Calculated properties

## Nb3Co4Ge2Si2 (Immm)
DFT-PBEsol results
unit-cell volume (Z = 2): 289.0 Å³

## monoclinic Pb5SnTe6 (C2/m)
DFT-PBEsol results
cell volume: 793.6 Å³
number of atoms in the cell: 24

## YPd3Be (Pm-3m)
DFT-r2SCAN results
unit cell volume: 81.45 Å³
number of atoms in the cell: 5

## Ta5NiSi2 (I4/mcm)
DFT-r2SCAN results
cell volume V (32 atoms): 501.8 Å³

## monoclinic MoMn3As3 (C2/m)
r2SCAN+rVV10 results
conventional cell volume: 927.9 Å³
number of atoms in the cell: 56

## VRu2MoN4 (P-3m1)
DFT-r2SCAN results
cell volume V: 77.35 Å³
number of atoms in the cell: 8

## B4N2AsP (P1)
GFN1-xTB (tight binding) results
unit-cell volume (Z = 1): 81.68 Å³

## tetragonal Ba2Ca2Sb2Se (I4/mmm)
WC results
cell volume: 504.5 Å³
number of formula units Z: 2

## KTl3U2S6 (C2/m)
r2SCAN+rVV10 results
unit cell volume (24 atoms): 664.3 Å³

## monoclinic LiSrBO3 (P21/c)
HSE06+D3 results
unit-cell volume (24 atoms): 269.8 Å³

## SnGe2SSe2 (Imm2)
DFT-PBEsol results
cell volume (Z = 2): 270.0 Å³

## monoclinic CsSi8H (P21/m)
DFT-r2SCAN results
unit-cell volume (Z = 4): 859.2 Å³

## LaAu (Cmcm)
SevenNet-0 (machine-learned potential) results
cell volume V: 225.7 Å³
number of formula units Z: 4
volume per atom: 28.21 Å³

## tetragonal MoNbCu3Al3 (P4mm)
r2SCAN+rVV10+SOC results
unit cell volume (8 atoms): 112.9 Å³
volume per atom: 14.12 Å³

## rhombohedral Ge2Sn2S3Se (R3m)
rev-vdW-DF2 results
unit-cell volume (hexagonal axes): 581.6 Å³
number of formula units Z: 3

## rock-salt AgF (Fm-3m)
r2SCAN0 results
unit cell volume (Z = 4): 119.2 Å³